[r²SCAN] Sr₂Pt₄ZnSb₃ (P4̄m2, No. 115): g(E_F) = 0.38 per eV per atom